Simulation summary

Q: What does r2SCAN+rVV10 give for C8H17N3O4S2 [P2_1]?
A: The electron effective mass at 2° from the a axis is 3.2 mₑ and the b-axis electron effective mass is 42 mₑ.

Q: What does r2SCAN+rVV10 give for KBa3US6 [R-3c]?
A: The electron effective mass in the ab plane is 4.3 mₑ and the m_e*[001] is 3.5 mₑ.

Task: estimate the r2SCAN+rVV10 result for BiS6Tl3Y2 [C2/m].
Answer: conduction-band effective mass at 2° from [10−1] 0.21 mₑ and electron mass transverse to that direction 0.40 mₑ

Q: What does r2SCAN+rVV10 give for AgCsS2SeZr [P2_1/m]?
A: The b-axis electron effective mass is 0.43 mₑ, the conduction-band effective mass 6° off the bc-plane normal is 1.8 mₑ and the conduction-band effective mass at 6° from the c axis is 4.1 mₑ.

Q: What does r²SCAN give for Bi2O8PmPu [C2/m]?
A: The conduction-band effective mass 8° off the bc-plane normal is 21 mₑ, the b-axis electron effective mass is 28 mₑ and the conduction-band effective mass at 8° from the c axis is 36 mₑ.

Task: estimate the r²SCAN result for BaO7Sr2Ti2 [I4/mmm].
Answer: electron effective mass in the ab plane 0.46 mₑ

Q: What does r2SCAN+rVV10 give for MgMnSb2S4Br2 [C2/m]?
A: The b-axis electron effective mass is 0.22 mₑ, the electron effective mass at 16° from c* is 1.6 mₑ and the electron effective mass at 16° from the a axis is 7.4 mₑ.

Q: What does r2SCAN+rVV10 give for C22H26Br2CuN2O4 [P-1]?
A: The b-axis electron effective mass is 4.7 mₑ.

Q: What does r²SCAN give for BaMoO4 [I41/amd]?
A: The electron effective mass in the ab plane is 1.2 mₑ and the m_e*[001] is 1.2 mₑ.

Task: estimate the r2SCAN+rVV10 result for cesium bromodiiodide [Pnma].
Answer: electron effective mass along [100] 1.3 mₑ, m_e*[001] 2.7 mₑ and b-axis electron effective mass 5.7 mₑ

Task: estimate the r²SCAN result for In2O7Rb2Sc2 [P-31m].
Answer: electron effective mass in the ab plane 0.50 mₑ and m_e*[001] 0.52 mₑ

Task: estimate the r2SCAN+U result for CaCl6Na2V [R3].
Answer: electron effective mass in the ab plane 5.4 mₑ and m_e*[001] 4.9 mₑ

Q: What does r2SCAN+rVV10 give for lithium tartrate [C222_1]?
A: The m_e*[001] is 1.5 mₑ, the electron effective mass along [100] is 2.9 mₑ and the b-axis electron effective mass is 17 mₑ.

Task: estimate the r²SCAN result for K2UO4 [Pbam].
Answer: m_e*[001] 5.8 mₑ and electron effective mass along [100] 50 mₑ

Task: estimate the r²SCAN result for barium pyrovanadate [P-1].
Answer: conduction-band effective mass at 34° to the b direction 5.9 mₑ and electron effective mass at 34° from the a axis 21 mₑ

Q: What does r²SCAN give for RhPS [Pca21]?
A: The m_e*[001] is 0.45 mₑ, the electron effective mass along [100] is 0.56 mₑ and the b-axis electron effective mass is 1.1 mₑ.

Task: estimate the r²SCAN result for Cs2F3Rb [I4/mmm].
Answer: electron effective mass in the ab plane 0.46 mₑ and m_e*[001] 0.45 mₑ

Task: estimate the r²SCAN result for Ca9CdO10 [C2/m].
Answer: conduction-band effective mass along the [10−1] axis 0.48 mₑ, conduction-band effective mass along the [101] axis 0.52 mₑ and b-axis electron effective mass 0.58 mₑ

Q: What does r2SCAN+U give for CrF8Li5 [Cmmm]?
A: The m_e*[001] is 8.5 mₑ, the electron effective mass along [100] is 9.9 mₑ and the b-axis electron effective mass is 16 mₑ.

Q: What does r²SCAN give for PbInF4 [P-1]?
A: The conduction-band effective mass at 14° from [1−1−1] is 0.72 mₑ, the conduction-band effective mass at 17° from [110] is 1.0 mₑ and the conduction-band effective mass at 16° from [101] is 1.2 mₑ.

Q: What does r²SCAN give for IrLiMnO6 [C2]?
A: The electron effective mass at 5° from c* is 1.6 mₑ, the electron effective mass at 5° from the a axis is 6.3 mₑ and the b-axis electron effective mass is 12 mₑ.

Task: estimate the r2SCAN+U result for FeO6TeYb [P-31c].
Answer: electron effective mass in the ab plane 13 mₑ and m_e*[001] 8.7 mₑ

Task: estimate the r²SCAN result for yttrium orthoaluminate [Imma].
Answer: electron effective mass along [100] 0.63 mₑ, b-axis electron effective mass 0.75 mₑ and m_e*[001] 1.2 mₑ

Task: estimate the r²SCAN result for Ag2AsO6V [P-1].
Answer: electron effective mass at 7° from the a axis 1.2 mₑ, electron effective mass at 16° from c* 7.2 mₑ and conduction-band effective mass at 15° to the b direction 19 mₑ

Task: estimate the r²SCAN result for RbTmP4O12 [P21/c].
Answer: electron effective mass at 14° from c* 0.51 mₑ, b-axis electron effective mass 0.53 mₑ and electron effective mass at 14° from the a axis 0.55 mₑ

Task: estimate the r2SCAN+U result for NiGaF6 [R-3].
Answer: electron effective mass in the ab plane 16 mₑ

Q: What does r2SCAN+rVV10 give for Cl4LiRbSr [P2_1/m]?
A: The b-axis electron effective mass is 0.42 mₑ, the conduction-band effective mass at 2° from the c axis is 0.43 mₑ and the conduction-band effective mass 2° off the bc-plane normal is 0.54 mₑ.

Q: What does r²SCAN give for LiRhSe2 [P-3m1]?
A: The electron effective mass in the ab plane is 0.48 mₑ and the m_e*[001] is 0.59 mₑ.

Task: estimate the r²SCAN result for K2O4TaTl [Fmm2].
Answer: m_e*[001] 1.6 mₑ, b-axis electron effective mass 2.4 mₑ and electron effective mass along [100] 3.9 mₑ

Q: What does r2SCAN+U give for PbCo2(HPO3)3 [Cm]?
A: The b-axis electron effective mass is 8.1 mₑ.

Q: What does r2SCAN+U give for CsBaTiF6 [Imma]?
A: The electron effective mass along [100] is 3.3 mₑ.

Q: What does r²SCAN give for Rb2LaHgF8 [P-1]?
A: The conduction-band effective mass at 8° from the c axis is 17 mₑ and the electron effective mass at 9° from the a axis is 28 mₑ.